LaAlSi2 [P-3m1] was studied in r2SCAN, where its density equals 4.24 g/cm³, its energy above competing phases equals -5 meV/atom, its cohesive energy equals 4.78 eV/atom and its states at Fermi level equals 0.29 per eV per atom.
RuSi2BP5 [P1] was studied in PBE, where its net magnetic moment equals 0.00 μB/atom.
zirconium [Fm-3m] was studied in PBEsol, where its density of states within about 0.2 eV of the Fermi level equals 1.424 states/eV per atom, its mean Fermi velocity equals 5.082 10⁵ m/s, its Drude plasma energy (mean over directions) equals 6.889 eV and its resistivity times mean free path, ρλ (mean over directions) equals 5.679 10⁻¹⁶ Ω m².
Within r2SCAN+U, LiFeF3 [Cc] is found to have a largest atomic moment of 3.43 μB, a magnetisation of 0.00 T and a lead of parallel spins over the best other order of -16 meV per magnetic atom.